DFT results

Compound & Space group & Functional & Hull distance [meV/atom] & Cohesive energy (E$_{coh}$) [eV/atom] & Density of states at the Fermi energy [per eV per atom] & Bare Sommerfeld coefficient [mJ/(mol K²)] & Volumetric mass density [g/cm3] \\
\hline
MgZr2 & R-3m & DFT (r2SCAN) & 57 & 4.32 & 0.45 & 3.21 & 4.87 \\
Sr$_{2}$Mg$_{3}$Si$_{4}$ & C2/m, no. 12 & DFT (r2SCAN) & 2 & 3.44 & 0.28 & 5.85 & 2.93 \\
Y2ScGa & P4/mmm & DFT (r2SCAN) & 122 & 4.09 & 0.56 & 5.24 & 4.61 \\
Zr2Fe3Ga4 & Fmmm & DFT (r2SCAN) & 64 & 4.46 & 0.34 & 7.29 & 7.59 \\